First-principles data

We ran r²SCAN on CeRuAsO (P4/nmm) and found that its N_5d(E_F) of Ce in states/(eV·Ce atom) is 0.10, its N_4f(E_F) of Ce in states/(eV·Ce atom) is 1.57, its N_4d(E_F) of Ru in states/(eV·Ru atom) is 0.54, its N_4s(E_F) of As in states/(eV·As atom) is 0.004, its N_4p(E_F) of As in states/(eV·As atom) is 0.098 and its N_2p(E_F) of O in states/(eV·O atom) is 0.032.
When HfMnSi (P4/nmm) is calculated with r²SCAN, the N_5d(E_F) of Hf in states/(eV·Hf atom) is 0.64, the N_3d(E_F) of Mn in states/(eV·Mn atom) is 0.70 and the N_3p(E_F) of Si in states/(eV·Si atom) is 0.11.
We ran r2SCAN+rVV10 on La₃GaI₃ (I4₁32) and found that its N_5d(E_F) of La in states/(eV·La atom) is 0.84, its N_4f(E_F) of La in states/(eV·La atom) is 0.060, its N_4s(E_F) of Ga in states/(eV·Ga atom) is 0.001, its N_4p(E_F) of Ga in states/(eV·Ga atom) is 0.21 and its N_5p(E_F) of I in states/(eV·I atom) is 0.035.
When MnNiRuZn (P4mm) is calculated with r²SCAN, the N_3d(E_F) of Mn in states/(eV·Mn atom) is 0.48, the N_3d(E_F) of Ni in states/(eV·Ni atom) is 0.43, the N_4d(E_F) of Ru in states/(eV·Ru atom) is 1.25 and the N_3d(E_F) of Zn in states/(eV·Zn atom) is 0.017.
When CoP (Cmc21) is calculated with r²SCAN, the N_3d(E_F) of Co in states/(eV·Co atom) is 0.62 and the N_3p(E_F) of P in states/(eV·P atom) is 0.15.
We ran r²SCAN on anticotunnite magnesium germanide and found that its N_4s(E_F) of Ge in states/(eV·Ge atom) is 0.002 and its N_4p(E_F) of Ge in states/(eV·Ge atom) is 0.24.
We ran r²SCAN on Ti₆GeSi₂ (P6̄2m) and found that its N_3d(E_F) of Ti in states/(eV·Ti atom) is 0.76, its N_4s(E_F) of Ge in states/(eV·Ge atom) is 0.012, its N_4p(E_F) of Ge in states/(eV·Ge atom) is 0.026 and its N_3p(E_F) of Si in states/(eV·Si atom) is 0.098.
When Ta3NbGa2B2 (P3m1) is calculated with r²SCAN, the N_5d(E_F) of Ta in states/(eV·Ta atom) is 0.34, the N_4d(E_F) of Nb in states/(eV·Nb atom) is 0.38, the N_4s(E_F) of Ga in states/(eV·Ga atom) is 0.006, the N_4p(E_F) of Ga in states/(eV·Ga atom) is 0.11 and the N_2p(E_F) of B in states/(eV·B atom) is 0.022.
We ran r²SCAN on Sc₄Co₂CuGa (R3̄m) and found that its N_3d(E_F) of Sc in states/(eV·Sc atom) is 0.55, its N_3d(E_F) of Co in states/(eV·Co atom) is 0.22, its N_3d(E_F) of Cu in states/(eV·Cu atom) is 0.15, its N_4s(E_F) of Ga in states/(eV·Ga atom) is 0.012 and its N_4p(E_F) of Ga in states/(eV·Ga atom) is 0.12.
When LaY2PuS4 (P2/m) is calculated with r²SCAN, the N_5d(E_F) of La in states/(eV·La atom) is 0.61, the N_4f(E_F) of La in states/(eV·La atom) is 0.20, the N_4d(E_F) of Y in states/(eV·Y atom) is 0.56, the N_6d(E_F) of Pu in states/(eV·Pu atom) is 0.48, the N_5f(E_F) of Pu in states/(eV·Pu atom) is 1.75 and the N_3p(E_F) of S in states/(eV·S atom) is 0.074.
When Mn6NiPt (P4/mmm) is calculated with r²SCAN, the N_3d(E_F) of Mn in states/(eV·Mn atom) is 0.35, the N_3d(E_F) of Ni in states/(eV·Ni atom) is 0.22 and the N_5d(E_F) of Pt in states/(eV·Pt atom) is 0.095.
We ran r²SCAN on MgAg6Al2 (C2/c) and found that its N_4d(E_F) of Ag in states/(eV·Ag atom) is 0.037 and its N_3p(E_F) of Al in states/(eV·Al atom) is 0.37.
When AcPd₂Al₃ (P6/mmm) is calculated with r²SCAN, the N_6d(E_F) of Ac in states/(eV·Ac atom) is 0.60, the N_5f(E_F) of Ac in states/(eV·Ac atom) is 0.10, the N_4d(E_F) of Pd in states/(eV·Pd atom) is 0.20 and the N_3p(E_F) of Al in states/(eV·Al atom) is 0.40.
We ran r²SCAN on LaCoCuGa2 (P4/nmm) and found that its N_5d(E_F) of La in states/(eV·La atom) is 0.58, its N_4f(E_F) of La in states/(eV·La atom) is 0.063, its N_3d(E_F) of Co in states/(eV·Co atom) is 0.79, its N_3d(E_F) of Cu in states/(eV·Cu atom) is 0.10, its N_4s(E_F) of Ga in states/(eV·Ga atom) is 0.029 and its N_4p(E_F) of Ga in states/(eV·Ga atom) is 0.31.
When NbZn₃Al₃ (R3̄m) is calculated with r²SCAN, the N_4d(E_F) of Nb in states/(eV·Nb atom) is 0.42, the N_3d(E_F) of Zn in states/(eV·Zn atom) is 0.006 and the N_3p(E_F) of Al in states/(eV·Al atom) is 0.23.
We ran r²SCAN on Ba5GaAl5 (P-6m2) and found that its N_5d(E_F) of Ba in states/(eV·Ba atom) is 0.45, its N_4s(E_F) of Ga in states/(eV·Ga atom) is 0.006, its N_4p(E_F) of Ga in states/(eV·Ga atom) is 1.08 and its N_3p(E_F) of Al in states/(eV·Al atom) is 0.31.